Crystal  Symmetry  Method  avg. Bader charge (Ta) [e]  avg. Bader charge (Rh) [e]  avg. Bader charge (Ga) [e]
hexagonal intermetallic Ta2RhGa3  P63/mmc  r2SCAN  0.78  -1.23  -0.11